Formula  Space group  System  Functional  Remark  Result  measured
AlMn2Ti  Fm-3m  -  r2SCAN  doubtful  near-Fermi-level density of states (DOS, window half-width ≈ 0.4 eV) 0.617 states/eV per atom; spin polarization near EF -12.23 %; highest spin magnetic moment among all atomic sites 2.469 Bohr magnetons  -
ordered Mo0.5W0.5Al5  P321  superlattice with a 2 + 2 repeat  AM05  -  near-Fermi-level density of states (DOS, window half-width ≈ 0.4 eV) 0.191 states/eV per atom  -
Pd2Ni4ZnCd5  I4/mmm  at 1.5 GPa  HSE12s  -  near-Fermi-level density of states (DOS, window half-width ≈ 0.4 eV) 0.278 states/eV per atom  -
SrMg6Ag2  P4/mmm  -  LAK  -  near-Fermi-level density of states (DOS, window half-width ≈ 0.4 eV) 0.393 states/eV per atom  -
Pd2F5  P-1  Cl substituting for F (site 2 of 3), 1 in 20  r2SCAN  -  near-Fermi-level density of states (DOS, window half-width ≈ 0.4 eV) 0.453 states/eV per atom  -
C14 Co2Ta  P6_3/mmc  ε_biax = +3.6% in the (10-10) plane, all other strains zero  MS-PBEl  -  near-Fermi-level density of states (DOS, window half-width ≈ 0.4 eV) 1.399 states/eV per atom  -
NiCo  P4/nmm  -  r2SCAN  -  near-Fermi-level density of states (DOS, window half-width ≈ 0.4 eV) 0.955 states/eV per atom; spin polarization near EF -72.96 %; highest spin magnetic moment among all atomic sites 1.910 Bohr magnetons  NiCo (Fm-3m): ordered moment 1.8 μB (for Co, neutron diffraction)
Zr2Si  I4/mcm  -  WC  -  near-Fermi-level density of states (DOS, window half-width ≈ 0.4 eV) 0.619 states/eV per atom  -
Zr2TiC2  C2/m  neutral Ti vacancy, 30-atom cell  r2SCAN+SOC  -  near-Fermi-level density of states (DOS, window half-width ≈ 0.4 eV) 0.516 states/eV per atom  -
ordered In0.5Ga0.5Bi  Fdd2  -  OFR2  -  near-Fermi-level density of states (DOS, window half-width ≈ 0.4 eV) 0.107 states/eV per atom  -
AuW  Pm-3m  -  TPSS  -  near-Fermi-level density of states (DOS, window half-width ≈ 0.4 eV) 1.188 states/eV per atom  -
Ni2VSi3  P-4m2  -  r2SCAN  -  near-Fermi-level density of states (DOS, window half-width ≈ 0.4 eV) 0.591 states/eV per atom  -
PdTi8Si2Sb4  C2  Ar_i^{0} defect, simulation box of 30 atoms  r2SCAN  -  near-Fermi-level density of states (DOS, window half-width ≈ 0.4 eV) 0.758 states/eV per atom  -
VNbF6  I4/mmm  -  optB86b-vdW+SOC  -  near-Fermi-level density of states (DOS, window half-width ≈ 0.4 eV) 0.523 states/eV per atom; highest spin magnetic moment among all atomic sites 2.285 Bohr magnetons; max. abs. orbital moment on a single atom 0.139 Bohr magnetons  -
CoRu5W2  Amm2  -  LDA  -  near-Fermi-level density of states (DOS, window half-width ≈ 0.4 eV) 0.932 states/eV per atom  -
Mg2Cd2PdPtCu6  R3m  -  vdW-DF2  -  near-Fermi-level density of states (DOS, window half-width ≈ 0.4 eV) 0.295 states/eV per atom  -
Sc2CoRuC4  P-4m2  -  r2SCAN  -  near-Fermi-level density of states (DOS, window half-width ≈ 0.4 eV) 0.488 states/eV per atom; ΔH_mix relative to ScRuC2 (P4/nmm) and ScCoC2 (P4/nmm) -8.756 meV per atom  -
VAg3F8  C222  Vac_Ag^{0} defect (2-fold site), simulation box of 36 atoms  LDA  -  near-Fermi-level density of states (DOS, window half-width ≈ 0.4 eV) 0.391 states/eV per atom; net μ_spin per cell 0.000 Bohr magnetons; highest spin magnetic moment among all atomic sites 0.000 Bohr magnetons  -
ordered Ba2Sb0.25As0.75  Amm2  -  GAM  -  near-Fermi-level density of states (DOS, window half-width ≈ 0.4 eV) 0.631 states/eV per atom  -
SnCu2SrSb2  P-3m1  P_Sb defect, 1-in-8 replacement  PBEsol  -  near-Fermi-level density of states (DOS, window half-width ≈ 0.4 eV) 0.224 states/eV per atom  -
Nb2Te  C2/m  -  PBEsol  -  near-Fermi-level density of states (DOS, window half-width ≈ 0.4 eV) 0.620 states/eV per atom  -
MnAu2Ga  Pmmm  -  r2SCAN  -  near-Fermi-level density of states (DOS, window half-width ≈ 0.4 eV) 0.370 states/eV per atom; highest spin magnetic moment among all atomic sites 4.117 Bohr magnetons  -
RuN2  Pnnm  Ni substituting for Ru, 1 in 8  PBEsol  -  near-Fermi-level density of states (DOS, window half-width ≈ 0.4 eV) 0.430 states/eV per atom  -
ZrNb2ReS8  P3m1  +1.6% biaxial strain in the (0001) plane, other dimensions held  rVV10  doubtful  near-Fermi-level density of states (DOS, window half-width ≈ 0.4 eV) 0.557 states/eV per atom  -